Crystal  Space group  Theory  Result
alpha-Sn  Fd-3m  PET-OMAD-S (machine-learned potential)  unit cell volume 278.4 Å³; number of atoms in the cell 8
triclinic lithium aluminum sulfate  No. 1  r²SCAN  unit cell volume (Z = 1) 133.7 Å³
monoclinic AgAlP2Se6  No. 5  r²SCAN+rVV10  unit cell volume (Z = 2) 471.2 Å³
orthorhombic FePt2Co  No. 47  r²SCAN  unit cell volume 54.66 Å³; number of atoms in the cell 4; volume per atom 13.66 Å³
Fe2TaSi  Fm-3m  r²SCAN  unit cell volume 198.6 Å³; number of formula units Z 4
trigonal Nb6C  No. 164  r²SCAN  unit cell volume 118.0 Å³; number of formula units Z 1
tetragonal Ti2MoPt  No. 123  r²SCAN  unit cell volume (4 atoms) 61.76 Å³; volume per atom 15.44 Å³
tetragonal CuGaAl4Se8  No. 111  r²SCAN  unit cell volume 333.8 Å³; number of atoms in the cell 14
triclinic NaErP2S6  No. 2  r²SCAN  unit cell volume 448.0 Å³; number of formula units Z 2
tetragonal Ba4Mg3Zn  No. 123  LDA  unit cell volume 282.7 Å³; number of formula units Z 1; volume per atom 35.33 Å³
RhGa4  P-421c  PBEsol  unit cell volume (10 atoms) 159.6 Å³; volume per atom 15.96 Å³
tetragonal AgLiBeS2  No. 119  LDA  unit cell volume 144.1 Å³; number of formula units Z 2
trigonal MgZnO2  No. 156  r²SCAN  unit cell volume 47.24 Å³; number of formula units Z 1; volume per atom 11.81 Å³
hexagonal Na3VCl6  No. 193  r²SCAN+rVV10  unit cell volume (20 atoms) 524.4 Å³
In5ScN6  Pmm2  GFN1-xTB (tight binding)  unit cell volume (Z = 1) 174.6 Å³; volume per atom 14.55 Å³
tetragonal RhCu2  No. 139  PBE  unit cell volume 76.88 Å³; number of formula units Z 2
L12 Ni3Co  Pm-3m  LDA  unit cell volume 40.22 Å³; number of atoms in the cell 4
HfNb2N  P4/nmm  PBEsol  unit cell volume (8 atoms) 117.9 Å³
Ge6Si5C5  Cm  SevenNet-0 (machine-learned potential)  unit cell volume (Z = 2) 471.6 Å³
cubic Ac4Ir6O19  No. 197  r²SCAN  unit cell volume (58 atoms) 777.2 Å³
monoclinic diphosphorus triselenide  No. 12  rev-vdW-DF2  unit cell volume 443.9 Å³; number of formula units Z 4; volume per atom 22.19 Å³
CaAgPb2  P4/nmm  PET-OMat-S (machine-learned potential)  unit cell volume 218.3 Å³; number of atoms in the cell 8
Ag2CuInSe4  I-42m  r²SCAN  unit cell volume (Z = 2) 366.4 Å³
rhombohedral GeBiTe3  No. 148  r²SCAN+D3(BJ)  unit cell volume (hexagonal axes, Z = 6) 1014 Å³
monoclinic CdZn2HgSe3Te  No. 8  PET-OMAD-S (machine-learned potential)  unit cell volume 426.4 Å³; number of formula units Z 2; volume per atom 26.65 Å³
triclinic C18H10S4  No. 2  HSE06+D3(BJ)  unit cell volume 378.7 Å³; number of formula units Z 1
PaV3O6  R3  r²SCAN+U  unit cell volume (hexagonal axes) 351.6 Å³; number of atoms in the cell 30
SmAu2Ge2  I4/mmm  PET-OMat-S (machine-learned potential)  unit cell volume 206.3 Å³; number of formula units Z 2
CrB-type ZrNi  -  r²SCAN  unit cell volume (8 atoms) 132.3 Å³; volume per atom 16.54 Å³
monoclinic CaBi2O4  No. 8  r²SCAN  unit cell volume 1441 Å³; number of atoms in the cell 84
orthorhombic Ta4Pd  No. 69  PBEsol  unit cell volume 339.5 Å³; number of formula units Z 4
rock-salt ZnO  Fm-3m  SCAN  unit cell volume 77.38 Å³; number of formula units Z 4